Crystal & Space group & Method & Result \\
\hline
Zn₂Ti₃O₈ & No. 7 & r2SCAN meta-GGA & rigidity modulus 79.6 GPa; E 208 GPa \\
ErNiGe & No. 62 & r2SCAN meta-GGA & rigidity modulus 66.9 GPa; E 169 GPa; ν 0.26; density 9.68 g/cm3; bulk modulus (K) 119 GPa; universal anisotropy index A^U 0.19 \\
NiBe2B & Pnma & r2SCAN meta-GGA & rigidity modulus 102 GPa; E 259 GPa \\
Zn₃V₂O₈ & No. 212 & r2SCAN+U & rigidity modulus 48 GPa; E 126 GPa \\
Ba₃(AsO₄)₂ & No. 166 & r2SCAN+rVV10 & rigidity modulus 40 GPa; E 103 GPa \\
zircon-type ScPO₄ & No. 141 & r2SCAN meta-GGA & rigidity modulus 88 GPa; E 226 GPa \\
TlZnGaO4 & R3m & r2SCAN meta-GGA & rigidity modulus 50 GPa; E 137 GPa \\
Zn₂OTe & No. 122 & r2SCAN meta-GGA & rigidity modulus 31 GPa; E 84 GPa \\
La₄AuSn₈ & No. 25 & r2SCAN meta-GGA & rigidity modulus 32.7 GPa; E 82.6 GPa; ν 0.26; density 7.48 g/cm3; bulk modulus (K) 57.1 GPa; universal anisotropy index A^U 0.67 \\
BaPdSn & P213 & r2SCAN meta-GGA & rigidity modulus 16.2 GPa; E 43.8 GPa; ν 0.36; density 6.57 g/cm3; bulk modulus (K) 50.8 GPa; universal anisotropy index A^U 0.03 \\
ScNi₂Zn₄ & No. 139 & r2SCAN meta-GGA & rigidity modulus 55.3 GPa; E 145 GPa; ν 0.31; density 7.37 g/cm3; bulk modulus (K) 129 GPa; universal anisotropy index A^U 0.91 \\
NaLiPt₄Al₈ & No. 164 & r2SCAN meta-GGA & rigidity modulus 41 GPa; E 103 GPa \\
Ca₂RhIr₄B₄ & No. 69 & r2SCAN meta-GGA & rigidity modulus 104 GPa; E 264 GPa; ν 0.27; density 10.9 g/cm3; bulk modulus (K) 185 GPa; universal anisotropy index A^U 0.33 \\
V₅Ru & No. 65 & r2SCAN meta-GGA & rigidity modulus 61.3 GPa; E 168 GPa; ν 0.37; density 7.48 g/cm3; bulk modulus (K) 223 GPa; universal anisotropy index A^U 1.2 \\
ReGaSi & No. 129 & r2SCAN meta-GGA & rigidity modulus 171 GPa; E 408 GPa; ν 0.19; density 11.6 g/cm3; bulk modulus (K) 221 GPa; universal anisotropy index A^U 0.07 \\
Zr₆PtZn₅ & No. 71 & r2SCAN meta-GGA & rigidity modulus 35.8 GPa; E 97.7 GPa; ν 0.37; density 8.03 g/cm3; bulk modulus (K) 121 GPa; universal anisotropy index A^U 1.7 \\
Ta₄VRu₅ & No. 123 & r2SCAN meta-GGA & rigidity modulus 78.8 GPa; E 215 GPa; ν 0.36; density 13.9 g/cm3; bulk modulus (K) 261 GPa; universal anisotropy index A^U 0.30 \\
Sc₃O₄Br & No. 63 & r2SCAN meta-GGA & rigidity modulus 51 GPa; E 137 GPa \\
Ti₃SeCl₇ & No. 143 & r2SCAN+U+rVV10 & rigidity modulus 11.9 GPa; E 29.7 GPa; ν 0.25; density 3.00 g/cm3; bulk modulus (K) 17.7 GPa; universal anisotropy index A^U 3.2 \\
SrCa₂Cu₂Ge₂ & No. 166 & r2SCAN meta-GGA & rigidity modulus 28.4 GPa; E 69.1 GPa; ν 0.22; density 4.44 g/cm3; bulk modulus (K) 35.3 GPa; universal anisotropy index A^U 1.5 \\
Hf₂ON₂ & No. 139 & r2SCAN meta-GGA & rigidity modulus 45.5 GPa; E 125 GPa; ν 0.38; density 7.70 g/cm3; bulk modulus (K) 167 GPa; universal anisotropy index A^U 3.1 \\
Ag₃TaTe₄ & No. 215 & r2SCAN+rVV10 & rigidity modulus 10.5 GPa; E 27.3 GPa; ν 0.30; density 6.57 g/cm3; bulk modulus (K) 22.5 GPa; universal anisotropy index A^U 0.43 \\
Ca₂Rh₅B₄ & No. 69 & r2SCAN meta-GGA & rigidity modulus 88.5 GPa; E 226 GPa; ν 0.28; density 7.08 g/cm3; bulk modulus (K) 169 GPa; universal anisotropy index A^U 0.27 \\
PbGeO₄ & No. 60 & r2SCAN meta-GGA & rigidity modulus 84 GPa; E 217 GPa \\